r2SCAN predicts that rhombohedral Zr$_2$FeCo$_3$ (R$\bar{3}$m) has a density of 8.05 g/cm³, an energy above competing phases of 68 meV/atom, a cohesive energy of 5.25 eV/atom and a states at Fermi level of 0.73 per eV per atom.
r2SCAN+D4 predicts that trigonal Sb$_2$Te$_3$ (P$\bar{3}$m1) has a density of 6.18 g/cm³. As measured, Sb2Te3 (R-3m) has a density of 6.5 g/cm³ (300 K).
r2SCAN gives rhombohedral YWN$_3$ (R3c) a density of 8.55 g/cm³, an energy above competing phases of 46 meV/atom and a cohesive energy of 6.47 eV/atom.
r2SCAN gives orthorhombic La$_2$VN$_3$ (Immm) a density of 6.71 g/cm³, an energy above competing phases of 62 meV/atom, a cohesive energy of 5.93 eV/atom and a states at Fermi level of 0.14 per eV per atom.
r2SCAN gives tetragonal Fe$_5$AlSi$_4$ (P4/mmm) a density of 6.71 g/cm³, an energy above competing phases of 18 meV/atom, a cohesive energy of 4.84 eV/atom and a states at Fermi level of 0.19 per eV per atom.
r2SCAN+rVV10 gives amorphous Hf$_{0.84}$Mg$_{0.16}$O$_{1.315}$N$_{0.35}$ (remark: a learned potential made the glass) a density of 8.95 g/cm³.
r2SCAN predicts that rhombohedral Nb$_3$C$_2$ (R$\bar{3}$c) has a density of 7.72 g/cm³, an energy above competing phases of 40 meV/atom, a cohesive energy of 7.50 eV/atom and a states at Fermi level of 0.55 per eV per atom.
r2SCAN+rVV10 predicts that tetragonal Ba$_2$Au$_3$ZnSb$_4$ (P$\bar{4}$m2) has a density of 8.95 g/cm³.
r2SCAN predicts that amorphous Fe$_{57}$Ta$_{20}$B$_{23}$ (remark: a learned potential made the glass) has a density of 10.157 g/cm³ and a formation energy of -0.007 eV/atom.
HSE06 predicts that monoclinic YNbO$_4$ (P2/c) has a density of 5.599 g/cm³, a mean distance to the nearest neighbour of 1.959 Å, a lattice constant a of 5.096 Å, a lattice constant b of 5.434 Å, a lattice constant c of 5.294 Å and a β of the conventional cell of 95.99 °. When YNbO4 (C2/c) is measured, the density is 5.52 g/cm³.
PBEsol gives Sr2BiTaO6 (C2/m) a density of 7.488 g/cm³, a mean distance to the nearest neighbour of 2.126 Å, a lattice constant a of 10.10 Å, a lattice constant b of 5.903 Å, a lattice constant c of 5.957 Å and a β of the conventional cell of 124.4 °.
r2SCAN gives Ti2Mn2RhIrAl2 (P-4m2) a density of 8.33 g/cm³.